Simulation summary

r2SCAN gives monoclinic Tl3BS3 [P2_1/m, #11] a volume of the unit cell of 364.3 Å³, a number of atoms in the cell of 14 and a volume per atom of 26.02 Å³.
PBE gives rhombohedral InGaSb2 [R-3m, #166] a volume of the unit cell (hexagonal axes) of 317.7 Å³, a number of formula units Z of 3 and a volume per atom of 26.47 Å³.
vdW-DF2 predicts that tetragonal RbNaMg2As2 [P4mm, #99] has a volume of the unit cell of 171.0 Å³ and a number of formula units Z of 1.
PET-MAD-S 1.6 (machine-learned potential) predicts that Ag2Bi2S3Se [C2] has a volume of the unit cell (16 atoms) of 374.6 Å³.
r²SCAN+U+rVV10 predicts that monoclinic Rb3Ni2Cl8 [C2, #5] has a volume of the unit cell of 742.6 Å³ and a number of atoms in the cell of 26.
r²SCAN+U gives NaNi2MnO6 [C2] a volume of the unit cell of 234.2 Å³ and a number of formula units Z of 2.
r²SCAN+rVV10 predicts that monoclinic PtTe2I [P2/m, #10] has a volume of the unit cell (Z = 2) of 241.0 Å³ and a volume per atom of 30.13 Å³.
r2SCAN predicts that orthorhombic NaHfO(AsO4) [Pna2_1, #33] has a volume of the unit cell of 994.6 Å³, a number of formula units Z of 8 and a volume per atom of 15.54 Å³.
PBEsol predicts that hexagonal ZrTiMn4 [P6_3mc, #186] has a volume of the unit cell of 155.6 Å³, a number of formula units Z of 2 and a volume per atom of 12.97 Å³.
MACE-MPA-0 (machine-learned potential) gives tetragonal Sr2Ca2Sb2Se [I4/mmm, #139] a volume of the unit cell of 491.8 Å³ and a number of formula units Z of 2.
r²SCAN+rVV10 gives hexagonal BP (boron phosphide) [P6_3/mmc, #194] a volume of the unit cell (4 atoms) of 70.32 Å³.
PET-MAD-S 1.6 (machine-learned potential) predicts that monoclinic Mg2Cd2SeTe3 [Pm, #6] has a volume of the unit cell (8 atoms) of 261.1 Å³.
PET-MAD-S 1.6 (machine-learned potential) predicts that tetragonal ZnCdSn2Sb4 [I-4, #82] has a volume of the unit cell of 530.0 Å³ and a number of formula units Z of 2.
PET-OMat-S+D3(BJ) (machine-learned potential) gives PbBiO2Cl [Cmcm] a volume of the unit cell (Z = 4) of 392.3 Å³ and a volume per atom of 19.62 Å³.
r2SCAN predicts that TaBeB [P-6m2] has a volume of the unit cell of 29.61 Å³, a number of formula units Z of 1 and a volume per atom of 9.870 Å³.
r2SCAN gives VCo3Be2 [Cmmm] a volume of the unit cell (Z = 2) of 116.2 Å³.